Task: estimate the r2SCAN result for orthorhombic BeMgO2 in Pna21.
Answer: hole eff. mass (c direction) 0.66 m_0, hole effective mass along the b axis 3.8 m_0 and hole effective mass along a 6.1 m_0